| compound | space group | method | hole mass (harmonic mean over directions) [m_e] |
|---|---|---|---|
| Cd5HgS4Se2 | P3m1 | DFT (r2SCAN) | 0.341 |